{"formula": "Cs3Rb3Ta2Te10", "sg": "P-62m, #189", "xc": "r2SCAN+rVV10", "net moment [μB per atom]": 0.00}
{"formula": "CsIn4SbAs", "sg": "I-4m2", "xc": "r²SCAN", "net moment [μB per atom]": 0.00}
{"formula": "Ta4VB4", "sg": "C2/m, #12", "xc": "GGA-PBE", "net moment [μB per atom]": 0.00}
{"formula": "Ag2Nb4O11", "sg": "P-1, #2", "xc": "r²SCAN", "net moment [μB per atom]": 0.00}
{"formula": "Li2MnCl6", "sg": "P42/mnm, #136", "xc": "GGA-PBE", "net moment [μB per atom]": 0.33}
{"formula": "Cs5(O2)F5", "sg": "Cmmm", "xc": "HSE06+D3", "net moment [μB per atom]": 0.17}
{"formula": "ZnZrNb2O8", "sg": "P2, #3", "xc": "r2SCAN+rVV10", "net moment [μB per atom]": 0.00}
{"formula": "ordered Na0.2Li0.8F", "sg": "I4/m, #87", "xc": "HSE06", "net moment [μB per atom]": 0.00}
{"formula": "MoRu", "sg": "Pm-3m, #221", "xc": "RPBE", "net moment [μB per atom]": 0.37}
{"formula": "CsMgIrF6", "sg": "Imma, #74", "xc": "r²SCAN", "net moment [μB per atom]": 0.00}
{"formula": "SrRh4Sn2", "sg": "I4/mcm, #140", "xc": "GGA-PBE", "net moment [μB per atom]": 0.00}
{"formula": "Heusler MgNi2Sb", "xc": "r²SCAN", "net moment [μB per atom]": 0.00}
{"formula": "C3PO3N3", "sg": "R3m", "xc": "r2SCAN+D4", "net moment [μB per atom]": 0.00}
{"formula": "Tl2AlF5·H2O", "sg": "Cmcm, #63", "xc": "r²SCAN", "net moment [μB per atom]": 0.00}
{"formula": "Pd3Sb4S4", "sg": "R3, #146", "xc": "r2SCAN+rVV10", "net moment [μB per atom]": 0.00}
{"formula": "tetradymite-type Hf2PTe2", "xc": "optB86b-vdW", "net moment [μB per atom]": 0.00}
{"formula": "α-UO3", "sg": "P-3m1", "xc": "r2SCAN+rVV10", "net moment [μB per atom]": 0.00}
{"formula": "Hg2UO4", "sg": "C2/m, #12", "xc": "r2SCAN+rVV10", "net moment [μB per atom]": 0.00}
{"formula": "Hf2(CN2)N2", "sg": "Immm, #71", "xc": "r²SCAN", "net moment [μB per atom]": 0.00}
{"formula": "barium metagermanate (BaGeO3)", "sg": "P212121, #19", "xc": "r2SCAN+rVV10", "net moment [μB per atom]": 0.00}
{"formula": "CdAl2Te4", "sg": "P-3m1, #164", "xc": "rev-vdW-DF2", "net moment [μB per atom]": 0.00}
{"formula": "Cs7Co2Cl6F5", "sg": "P4/mmm, #123", "xc": "r²SCAN", "net moment [μB per atom]": 0.00}
{"formula": "Na4MgGe", "sg": "P4/nmm, #129", "xc": "r²SCAN", "net moment [μB per atom]": 0.00}
{"formula": "CaEu4N3", "sg": "C2/m, #12", "xc": "r²SCAN", "net moment [μB per atom]": 3.61}